{"formula": "AgSn4Se5", "sg": "I4/m", "xc": "r²SCAN+rVV10", "theoretical band gap Eg [eV]": 0.00}